## tetragonal CuIn2PS2 in I-4m2
derived from HSE06, and from the study of doping limits (r2SCAN, against HSE06's band edges) results
width of the Fermi-level window between the doping limits: 0.95 eV

## tetragonal zinc aluminum telluride in I-4
derived from HSE06, and from the study of doping limits (r2SCAN, against HSE06's band edges) results
width of the Fermi-level window between the doping limits: 1.35 eV